DFT results

crystal & space group & method & result \\
\hline
orthorhombic niobium tungsten molybdenum silicide NbWMoSi$_{6}$ & Fmm2 & MACE-MPA-0 (machine-learned potential) & unit-cell volume 495.7 Å³; number of atoms in the cell 36 \\
orthorhombic ScO(IO$_{3}$) & Pnma & r²SCAN+D4 & unit-cell volume 375.4 Å³; number of formula units Z 4 \\
orthorhombic thallium chloride TlCl & Cmcm & rVV10 & cell volume (8 atoms) 243.5 Å³ \\
SmPtAs & P63/mmc & r2SCAN & unit cell volume 251.8 Å³; number of formula units Z 4 \\
orthorhombic EuZnGeS$_{4}$ & Fddd & BLYP & volume of the conventional unit cell 5593 Å³; number of formula units Z 32 \\
monoclinic lutetium zirconium niobium oxide LuZr$_{2}$NbO$_{8}$ & C2 & r2SCAN & unit cell volume (Z = 4) 556.8 Å³; volume per atom 11.60 Å³ \\
Ca6CuPd2Au3 & Cmmm & SevenNet-0 (machine-learned potential) & conventional cell volume (24 atoms) 560.6 Å³ \\
monoclinic rubidium potassium silver phosphide RbKAgP & P2$_{1}$/m & PBEsol & unit-cell volume (8 atoms) 230.0 Å³; volume per atom 28.75 Å³ \\